Calculated properties

Within r2SCAN, Ni9Ge4B2 [I-42m] is found to have a computed band gap of 0.00 eV.

Within r2SCAN, monoclinic AgCuGa2S2Te2 [C2, No. 5] is found to have a computed band gap of 0.45 eV.

orthorhombic Al10Ge2O19 [Cmc2_1, No. 36] was studied in HSE06, where its computed band gap equals 4.20 eV.

Within r²SCAN+rVV10, monoclinic C12H8CoN2O6 [C2/c, No. 15] is found to have a computed band gap of 1.17 eV.

C15 HfW2 [Fd-3m, No. 227] was studied in r²SCAN-L, where its computed band gap equals 0.00 eV.

Within r2SCAN, tetragonal Ca2Se2Te [I4/mmm, No. 139] (at the lattice parameters of Ba2TeSe2) is found to have a computed band gap of 0.76 eV.

Within HSE06, tetragonal BaPr2S5Zn [I4/mcm, No. 140] (remark: 4f levels left out) is found to have a computed band gap of 2.10 eV.

trigonal MoNb2O9Sr3 [P-3m1, No. 164] was studied in HSE06, where its computed band gap equals 0.00 eV.

Within HSE06, rhombohedral Ce4NbO10 [R-3m, No. 166] is found to have a computed band gap of 0.00 eV.

Ti3Ta3Ir2 [R32] was studied in r2SCAN, where its computed band gap equals 0.00 eV.

rhombohedral As4Ga5N [R3m, No. 160] was studied in r²SCAN+rVV10, where its computed band gap equals 0.00 eV.

Within PBEsol, orthorhombic GeHg2Pb3Te6 [Cmmm, No. 65] is found to have a computed band gap of 0.00 eV.